orthorhombic Sr3CaFePtO8 (space group #38) | DFT (r2SCAN) | cell volume V (Z = 2): 374.0 Å³
orthorhombic TiTaGe2Si2 (space group #22) | PET-MAD-S 1.6 (machine-learned potential) | cell volume V (Z = 4): 359.8 Å³
hexagonal Mg2Lu2O5 (space group #194) | DFT (PBEsol) | cell volume V (18 atoms): 242.5 Å³
monoclinic SbS2 (space group #12) | r2SCAN+rVV10 | cell volume V (Z = 4): 302.5 Å³ | volume per atom: 25.21 Å³
trigonal TaMo2Si3C6 (space group #156) | DFT (PBEsol) | cell volume V: 139.9 Å³ | number of atoms in the cell: 12 | volume per atom: 11.66 Å³
zinc-blende ZnS | DFT (r2SCAN) | cell volume V (8 atoms): 156.5 Å³
rhombohedral Ti8C3N4 (space group #166) | DFT (r2SCAN) | cell volume V (hexagonal axes, Z = 3): 466.6 Å³
trigonal Ge2SnS2Te (space group #156) | PET-MAD-S 1.6 (machine-learned potential) | cell volume V: 151.4 Å³ | number of formula units Z: 1
monoclinic Cs3Dy2TmSe6 (space group #12) | r2SCAN+rVV10 | cell volume V (24 atoms): 755.5 Å³
orthorhombic RbOsO4 (space group #60) | r2SCAN+rVV10 | cell volume V (24 atoms): 459.1 Å³
orthorhombic Sc2CoGa2 (space group #38) | MACE-MPA-0 (machine-learned potential) | cell volume V (10 atoms): 171.5 Å³ | volume per atom: 17.15 Å³
cubic CuAl (space group #221) | r2SCAN-L | cell volume V: 26.02 Å³ | number of atoms in the cell: 2 | volume per atom: 13.01 Å³